Crystal & Symmetry & Method & Result \\
\hline
SrRh2S6 & P-31m, #162 & r2SCAN+SOC & unit cell volume (9 atoms) 180.1 Å³ \\
GaAl2AsSb2 & P3m1 & PBE & unit cell volume (Z = 1) 167.0 Å³ \\
niobium carbide & Amm2, #38 & r2SCAN & unit cell volume 46.40 Å³; number of atoms in the cell 4 \\
Po2SO3 & Pn-3m, #224 & r2SCAN & unit cell volume (12 atoms) 197.4 Å³ \\